Simulation summary

AgIBr in P-1 by r2SCAN+rVV10 shifted to the HSE06 gap -> calculated onset above band gap 0.17 eV, onset of direct absorption at 10 per μm 1.81 eV, efficiency of an ideal solar cell 0.5 μm thick by direct absorption 24.3 %
monoclinic Y<sub>6</sub>Si<sub>2</sub>PSe<sub>3</sub> in C2/m by r2SCAN -> reflectance (450 nm) 31 %, reflectance (550 nm) 32 %, reflectance (633 nm) 35 %, reflectance (650 nm) 36 %